Calculated properties

compound & space group & method & volume of the unit cell (hexagonal axes) [Å³] & number of formula units Z \\
\hline
Dy1 K1 Te2 & R-3m & HSE06+D3 & 397.3 & 3 \\